Task: estimate the AM05 result for Ba2Ca2BiTe2Br (I4/mmm).
Answer: unit-cell volume 605.4 Å³ and number of atoms in the cell 16

Q: What does r2SCAN give for tetragonal AgInSiS4 (I-4, #82)?
A: The volume of the conventional unit cell is 338.8 Å³, the number of formula units Z is 2 and the volume per atom is 24.20 Å³.

Task: estimate the MACE-MPA-0 (machine-learned potential) result for orthorhombic Ta2O5 (ditantalum pentoxide) (Cmmm, #65).
Answer: unit cell volume 198.8 Å³ and number of atoms in the cell 14

Q: What does HSE06 give for rhombohedral BiBAsO3(BO3) (R3, #146)?
A: The volume of the unit cell (hexagonal axes) is 414.9 Å³, the number of formula units Z is 3 and the volume per atom is 13.83 Å³.

Task: estimate the r2SCAN result for hexagonal WMoN4 (P-6m2, #187).
Answer: cell volume 56.82 Å³ and number of atoms in the cell 6

Q: What does HSE06 give for trigonal CuO (copper monoxide) (P3m1, #156)?
A: The volume of the conventional unit cell (Z = 5) is 112.1 Å³.

Q: What does PBEsol give for rhombohedral CuSbS2 (copper antimony disulphide) (R3m, #160)?
A: The unit cell volume (hexagonal axes, Z = 3) is 255.0 Å³ and the volume per atom is 21.25 Å³.

Q: What does AM05 give for cubic Ba2FeAgO6 (Fm-3m, #225) (remark: not the ground state)?
A: The conventional cell volume is 515.7 Å³ and the number of formula units Z is 4.

Q: What does WC give for IrSi (Pm-3m)?
A: The unit cell volume is 26.57 Å³ and the number of formula units Z is 1.

Task: estimate the PET-OMat-S (machine-learned potential) result for cubic Si4GeC3 (P-43m, #215).
Answer: cell volume (Z = 1) 102.9 Å³

Q: What does PBE give for Pb4S2SeTe (Cmmm)?
A: The volume of the conventional unit cell is 480.1 Å³ and the number of formula units Z is 2.

Task: estimate the PBEsol, at 300 K with vibrations, on the crystal relaxed again in that result for TbIG (TbIG).
Answer: volume of the conventional unit cell 1867 Å³, number of formula units Z 8 and volume per atom 11.67 Å³

Task: estimate the r2SCAN result for cubic MnRhPdSb (F-43m, #216).
Answer: unit cell volume (16 atoms) 255.4 Å³

Q: What does r2SCAN give for cubic NaPdH3 (Pm-3m, #221)?
A: The cell volume (5 atoms) is 45.75 Å³.

Task: estimate the r²SCAN+D4 result for rock-salt muriate of potash.
Answer: unit cell volume 246.0 Å³ and number of atoms in the cell 8

Q: What does r²SCAN+rVV10 give for tetragonal La5InSe4 (I4/m, #87)?
A: The unit-cell volume is 591.4 Å³, the number of atoms in the cell is 20 and the volume per atom is 29.57 Å³.